r2SCAN+SOC predicts that orthorhombic In3Ir2RhTiZr2 (Amm2) (remark: doubtful: the average over energy may be far from the value at the Fermi level itself, and can even change the other way) has an electronic DOS in a window of about ±0.4 eV centered on the Fermi energy of 0.427 states/eV per atom. r2SCAN gives cubic AlN4Ti3 (Pm-3m) a compression modulus of 287 GPa. HISS+SOC predicts that tetragonal AgBaSi3 (I4mm) has an atomic volume of 20.7 Å³/atom. B3PW91 gives hexagonal F3La (P63/mmc) (+2% axial strain along [0001] at fixed cross-section) a calculated bandgap of 9.48 eV. Measurements on unstrained F3La (P-3c1) find a band gap of 9.7 eV.